- CuI (P-3m1): r2SCAN+rVV10 energy above hull (E_hull) 13 meV atom⁻¹, cohesive energy (E_coh) 2.97 eV/atom, mass density 6.04 g/cm³, formation energy per atom including spin-orbit coupling -0.166 eV/atom [expt.: CuI (F-43m): cohesive energy = 2.66 eV per atom (heats of formation), density = 5.7 g/cm³; CuI (marshite, F-43m): formation enthalpy = -67.8 kJ/mol (298 K)]
- C10H6N2O6Re2 (P21/m): r2SCAN+rVV10 energy above hull (E_hull) 320 meV atom⁻¹, cohesive energy (E_coh) 5.52 eV/atom, mass density 3.17 g/cm³, formation energy per atom including spin-orbit coupling -0.372 eV/atom
- orthorhombic CuPO₄ (No. 62): DFT (r2SCAN) energy above hull (E_hull) 96 meV atom⁻¹, cohesive energy (E_coh) 4.67 eV/atom, mass density 3.39 g/cm³
- CdPdO3 (R-3): DFT (r2SCAN) energy above hull (E_hull) 42 meV atom⁻¹, cohesive energy (E_coh) 3.55 eV/atom, mass density 7.27 g/cm³
- triclinic C₁₄H₂₀CoCuN₄O₁₂ (No. 2): r2SCAN+rVV10 energy above hull (E_hull) 202 meV atom⁻¹, cohesive energy (E_coh) 4.72 eV/atom, mass density 2.01 g/cm³
- orthorhombic K₂Ni₃S₄ (No. 70): DFT (r2SCAN) energy above hull (E_hull) 0.0 meV atom⁻¹, cohesive energy (E_coh) 3.92 eV/atom, mass density 3.38 g/cm³
- Na4MnSbO6 (P1): r2SCAN+U energy above hull (E_hull) 6 meV atom⁻¹, mass density 4.41 g/cm³, formation energy per atom including spin-orbit coupling -1.943 eV/atom
- K2SrPuF8 (I-4m2): DFT (r2SCAN) energy above hull (E_hull) 9 meV atom⁻¹, cohesive energy (E_coh) 4.90 eV/atom, mass density 4.76 g/cm³, formation energy per atom including spin-orbit coupling -3.746 eV/atom
- tetragonal K₂ZnSnTe₄ (No. 121): r2SCAN+rVV10 energy above hull (E_hull) 0.0 meV atom⁻¹, cohesive energy (E_coh) 2.90 eV/atom, mass density 4.93 g/cm³, formation energy per atom including spin-orbit coupling -0.766 eV/atom
- tetragonal Rb₄NpF₁₀ (No. 87): DFT (r2SCAN) energy above hull (E_hull) 6 meV atom⁻¹, cohesive energy (E_coh) 4.19 eV/atom, mass density 4.20 g/cm³, formation energy per atom including spin-orbit coupling -3.131 eV/atom
- triclinic C₄H₁₅N₅O₅S (No. 2): r2SCAN+rVV10 energy above hull (E_hull) 95 meV atom⁻¹, cohesive energy (E_coh) 4.15 eV/atom, mass density 1.63 g/cm³
- CsLiBaF4 (Cmcm): DFT (r2SCAN) energy above hull (E_hull) 59 meV atom⁻¹, cohesive energy (E_coh) 4.58 eV/atom, mass density 4.93 g/cm³
- monoclinic TlMgAuSe₂ (No. 13): r2SCAN+rVV10 energy above hull (E_hull) 71 meV atom⁻¹, cohesive energy (E_coh) 3.37 eV/atom, mass density 7.32 g/cm³, formation energy per atom including spin-orbit coupling -0.652 eV/atom
- Eu(HF)(BF4)2F (P21/m): DFT (r2SCAN) energy above hull (E_hull) 0.0 meV atom⁻¹, cohesive energy (E_coh) 4.97 eV/atom, mass density 3.72 g/cm³
- Tl2CoBr4 (P21/m): r2SCAN+U+rVV10 energy above hull (E_hull) 6 meV atom⁻¹, mass density 5.88 g/cm³, formation energy per atom including spin-orbit coupling -0.778 eV/atom
- triclinic BaBr₄ (No. 2): r2SCAN+rVV10 energy above hull (E_hull) 25 meV atom⁻¹, cohesive energy (E_coh) 3.14 eV/atom, mass density 4.62 g/cm³